Simulation summary

Task: estimate the r²SCAN + SOC result for p-type transport in AgCuZnSnTe4 [I-4] (remark: The undoped crystal's own electrons and holes change the coefficient by 10 μV/K or more up to 10²⁰ per cm³ at 300 K, up to 10²⁰ at 600 K and up to 10²⁰ at 900 K, and the second set's often at heavier doping and lower temperature too. Those values, of which some even have their sign reversed, hang on the overlap, and on giving electrons and holes the same relaxation time. r2SCAN can close a real gap. HSE06 gives these bands a gap of 0.24 eV).
Answer: Seebeck coefficient at 300 K (doping 1e+18 per cm³) -16 μV/K, Seebeck coefficient at 300 K (doping 1e+19 per cm³) -9 μV/K, Seebeck coefficient at 300 K (doping 1e+20 per cm³) 48 μV/K and Seebeck coefficient at 300 K (doping 1e+21 per cm³) 33 μV/K

Q: What does HSE06 + SOC give for electrons in LaAgO2 [P63/mmc]?
A: The Seebeck coefficient at 300 K (doping 1e+18 per cm³) is -582 μV/K, the Seebeck coefficient at 300 K (doping 1e+19 per cm³) is -385 μV/K, the Seebeck coefficient at 300 K (doping 1e+20 per cm³) is -198 μV/K and the Seebeck coefficient at 300 K (doping 1e+21 per cm³) is -59 μV/K.

Task: estimate the r²SCAN + SOC result for electrons as charge carriers in InGaN2 [I-42d] (remark: The undoped crystal's own electrons and holes change the coefficient by 10 μV/K or more up to 10¹⁸ per cm³ at 900 K, and the second set's often at heavier doping and lower temperature too. Those values hang on the gap, and on giving electrons and holes the same relaxation time. r2SCAN usually makes a gap too narrow. HSE06 gives these bands a gap of 1.50 eV).
Answer: Seebeck coefficient at 300 K (doping 1e+18 per cm³) -193 μV/K and Seebeck coefficient at 300 K (doping 1e+19 per cm³) -64 μV/K

Task: estimate the HSE06 + SOC result for electrons in ZnInGaTe2Se2 [P1].
Answer: Seebeck coefficient at 300 K (doping 1e+18 per cm³) -264 μV/K, Seebeck coefficient at 300 K (doping 1e+19 per cm³) -100 μV/K and Seebeck coefficient at 300 K (doping 1e+20 per cm³) -57 μV/K

Task: estimate the r²SCAN + SOC result for holes in AgCuGeSe3 [Cc] (remark: The undoped crystal's own electrons and holes change the coefficient by 10 μV/K or more up to 10¹⁹ per cm³ at 300 K, up to 10²⁰ at 600 K and up to 10²⁰ at 900 K, and the second set's often at heavier doping and lower temperature too. Those values, of which some even have their sign reversed, hang on the gap, and on giving electrons and holes the same relaxation time. r2SCAN usually makes a gap too narrow. HSE06 gives these bands a gap of 0.41 eV).
Answer: Seebeck coefficient at 300 K (doping 1e+18 per cm³) -15 μV/K, Seebeck coefficient at 300 K (doping 1e+19 per cm³) 243 μV/K, Seebeck coefficient at 300 K (doping 1e+20 per cm³) 163 μV/K and Seebeck coefficient at 300 K (doping 1e+21 per cm³) 56 μV/K

Task: estimate the r²SCAN + SOC result for holes in Ag2Al2Te3Se [C2].
Answer: Seebeck coefficient at 300 K (doping 1e+18 per cm³) 420 μV/K, Seebeck coefficient at 300 K (doping 1e+19 per cm³) 236 μV/K, Seebeck coefficient at 300 K (doping 1e+20 per cm³) 114 μV/K and Seebeck coefficient at 300 K (doping 1e+21 per cm³) 58 μV/K

Task: estimate the HSE06 + SOC result for p-type transport in Cu2InAlTe4 [I-4].
Answer: Seebeck coefficient at 300 K (doping 1e+18 per cm³) 445 μV/K, Seebeck coefficient at 300 K (doping 1e+19 per cm³) 255 μV/K, Seebeck coefficient at 300 K (doping 1e+20 per cm³) 98 μV/K and Seebeck coefficient at 300 K (doping 1e+21 per cm³) 32 μV/K

Q: What does r²SCAN + SOC give for p-type transport in Sr2BN2Cl [Pnma]?
A: The Seebeck coefficient at 300 K (doping 1e+18 per cm³) is 687 μV/K, the Seebeck coefficient at 300 K (doping 1e+19 per cm³) is 489 μV/K, the Seebeck coefficient at 300 K (doping 1e+20 per cm³) is 294 μV/K and the Seebeck coefficient at 300 K (doping 1e+21 per cm³) is 115 μV/K.

Q: What does r²SCAN + SOC give for p-type transport in SrCa2BN3 [P4/mmm] (remark: The undoped crystal's own electrons and holes change the coefficient by 10 μV/K or more up to 10¹⁹ per cm³ at 600 K and up to 10¹⁹ at 900 K, and the second set's often at heavier doping and lower temperature too. Those values, of which some even have their sign reversed, hang on the gap, and on giving electrons and holes the same relaxation time. r2SCAN usually makes a gap too narrow. HSE06 gives these bands a gap of 0.87 eV)?
A: The Seebeck coefficient at 300 K (doping 1e+18 per cm³) is 557 μV/K, the Seebeck coefficient at 300 K (doping 1e+19 per cm³) is 360 μV/K, the Seebeck coefficient at 300 K (doping 1e+20 per cm³) is 179 μV/K and the Seebeck coefficient at 300 K (doping 1e+21 per cm³) is 42 μV/K.

Q: What does HSE06 + SOC give for p-type transport in Ba3Bi2Te2S4 [R-3m]?
A: The Seebeck coefficient at 300 K (doping 1e+18 per cm³) is 354 μV/K, the Seebeck coefficient at 300 K (doping 1e+19 per cm³) is 163 μV/K and the Seebeck coefficient at 300 K (doping 1e+20 per cm³) is 40 μV/K.

Q: What does r²SCAN + SOC give for electrons as charge carriers in Zn2SnGeP4 [I-4]?
A: The Seebeck coefficient at 300 K (doping 1e+18 per cm³) is -401 μV/K, the Seebeck coefficient at 300 K (doping 1e+19 per cm³) is -219 μV/K, the Seebeck coefficient at 300 K (doping 1e+20 per cm³) is -117 μV/K and the Seebeck coefficient at 300 K (doping 1e+21 per cm³) is -61 μV/K.

Task: estimate the HSE06 + SOC result for p-type transport in alpha-BaZr(PO4)2 [C2/m].
Answer: Seebeck coefficient at 300 K (doping 1e+18 per cm³) 721 μV/K, Seebeck coefficient at 300 K (doping 1e+19 per cm³) 522 μV/K, Seebeck coefficient at 300 K (doping 1e+20 per cm³) 324 μV/K and Seebeck coefficient at 300 K (doping 1e+21 per cm³) 130 μV/K

Q: What does HSE06 + SOC give for holes in CaGeO3 [C2/c]?
A: The Seebeck coefficient at 300 K (doping 1e+18 per cm³) is 663 μV/K, the Seebeck coefficient at 300 K (doping 1e+19 per cm³) is 466 μV/K, the Seebeck coefficient at 300 K (doping 1e+20 per cm³) is 274 μV/K and the Seebeck coefficient at 300 K (doping 1e+21 per cm³) is 117 μV/K.

Task: estimate the HSE06 result for electrons as charge carriers in Dy2NiAs2 [P63/mmc].
Answer: Seebeck coefficient at 300 K (doping 1e+18 per cm³) -10 μV/K, Seebeck coefficient at 300 K (doping 1e+19 per cm³) -11 μV/K, Seebeck coefficient at 300 K (doping 1e+20 per cm³) -12 μV/K and Seebeck coefficient at 300 K (doping 1e+21 per cm³) -19 μV/K

Task: estimate the r²SCAN + SOC result for holes in Sr4SnSe5 [I4].
Answer: Seebeck coefficient at 300 K (doping 1e+18 per cm³) 618 μV/K, Seebeck coefficient at 300 K (doping 1e+19 per cm³) 420 μV/K, Seebeck coefficient at 300 K (doping 1e+20 per cm³) 220 μV/K and Seebeck coefficient at 300 K (doping 1e+21 per cm³) 24 μV/K

Q: What does HSE06 + SOC give for holes in LaCuOSe [P4/nmm]?
A: The Seebeck coefficient at 300 K (doping 1e+18 per cm³) is 479 μV/K, the Seebeck coefficient at 300 K (doping 1e+19 per cm³) is 287 μV/K, the Seebeck coefficient at 300 K (doping 1e+20 per cm³) is 136 μV/K and the Seebeck coefficient at 300 K (doping 1e+21 per cm³) is 49 μV/K.